Calculated properties

With PET-OMat-S (machine-learned potential), we obtain for MgTaCo2 (Fm-3m) an enthalpy of formation of -0.13 eV atom⁻¹.
With r2SCAN, we obtain for tetragonal BeCaSnSiP4 (I-4, #82) an enthalpy of formation of -0.33 eV atom⁻¹.
With r2SCAN+U+rVV10, we obtain for HgNi2I6 (P-31m) an enthalpy of formation of -0.27 eV atom⁻¹.
With r2SCAN, we obtain for SrInF5 (C2/c) an enthalpy of formation of -3.40 eV atom⁻¹.
Calculations on monoclinic Rb2AcPuS4 (P2/m, #10) with r2SCAN+rVV10 yield an enthalpy of formation of -2.05 eV atom⁻¹.
With r2SCAN, we obtain for tetragonal LiCuGa2Se4 (I-42m, #121) an enthalpy of formation of -0.80 eV atom⁻¹.
With HSE06+D3, we obtain for CdBeTe2 (Pna21) an enthalpy of formation of -0.44 eV atom⁻¹.
With HSE06, we obtain for Ni2RuTaO6 (R3) (remark: doubtful: it includes the strain energy of another functional's geometry) an enthalpy of formation of -1.81 eV atom⁻¹.
Calculations on orthorhombic La2Ga3Si (Pmm2, #25) with r2SCAN yield an enthalpy of formation of -0.83 eV atom⁻¹.
With r2SCAN, we obtain for orthorhombic NdCrB4 (Pbam, #55) an enthalpy of formation of -0.57 eV atom⁻¹.
Calculations on 3R-cuprous ferrite with LAK yield an enthalpy of formation of -1.39 eV atom⁻¹. In experiments on CuFeO2 (R-3m), the formation enthalpy is -127.3 kcal/mol (single crystal, 298 K).
Calculations on hexagonal SrPtP (P-6m2, #187) with mBEEF yield an enthalpy of formation of -1.16 eV atom⁻¹.
With LDA, we obtain for orthorhombic MgTeMoO6 (P2_12_12, #18) (remark: doubtful: it includes the strain energy of another functional's geometry) an enthalpy of formation of -2.21 eV atom⁻¹.
With MS-PBEl, we obtain for orthorhombic BeAg2GeSe4 (Ama2, #40) (remark: doubtful: it includes the strain energy of another functional's geometry) an enthalpy of formation of -0.20 eV atom⁻¹.
Calculations on monoclinic SmLu3Al2O9 (P2_1/c, #14) with r2SCAN yield an enthalpy of formation of -3.65 eV atom⁻¹.
With r2SCAN, we obtain for ScHfRhCu (F-43m) an enthalpy of formation of -0.58 eV atom⁻¹.